First-principles data

r2SCAN+rVV10 run on BaPtSb (P-6m2, hexagonal), interchange of one Pt atom and one Sb atom, charge: 0 finished: energy to exchange two nearby atoms = 1.37 eV
r2SCAN run on ZrOsP (P-62m, hexagonal), interchange of one Os atom and one Zr atom, charge: 0 finished: energy to exchange two nearby atoms = 3.29 eV